crystal; symmetry; functional; conventional cell volume [Å³]; number of formula units Z
Nb2WMo2; I4/mmm; PET-OMat-S (machine-learned potential); 167.9; 2
SrGa2S4; Fddd; DFT-r2SCAN; 5311; 32